Simulation summary

Q: What does r²SCAN give for the Yb 4d core level of YbFe4Sb12 (space group Im-3) (reference: fcc ytterbium, in space group 225)?
A: The XPS chemical shift is 0.26 eV, the initial-state shift is -0.03 eV and the final-state relaxation component of ΔBE is 0.29 eV.